Q: What does optPBE-vdW give for CdZnGe$_{2}$Sb$_{4}$ (No. 82)?
A: The unit cell volume is 505.4 Å³, the number of atoms in the cell is 16 and the volume per atom is 31.59 Å³.

Q: What does r2SCAN give for Ca$_{3}$MoO$_{6}$ (No. 148)?
A: The unit cell volume (hexagonal axes) is 826.2 Å³, the number of formula units Z is 6 and the volume per atom is 13.77 Å³.